Computed values

## Ba2AuScO4 (space group P4/mmm)
a learned potential, harmonic, at constant volume, on a structure that the potential relaxed and DFT didn't results
harmonic vibrational heat capacity at T = 298 K using a machine-learning force field (MLFF): 168.8 J/(mol K)

## Y2SbO5 (space group P-1)
PET-MAD, harmonic, at constant volume, on a structure that the potential relaxed and DFT didn't results
harmonic vibrational heat capacity at T = 298 K using a machine-learning force field (MLFF): 157.6 J/(mol K)

## orthorhombic PdSi$_6$ (space group No. 63)
PET-MAD, harmonic, at constant volume, on a structure that the potential relaxed and DFT didn't results
harmonic vibrational heat capacity at T = 298 K using a machine-learning force field (MLFF): 143.5 J/(mol K)

## orthorhombic NbCuSiSb (space group No. 63)
PET-MAD, harmonic, at constant volume, on a structure that the potential relaxed and DFT didn't results
harmonic vibrational heat capacity at T = 298 K using a machine-learning force field (MLFF): 91.6 J/(mol K)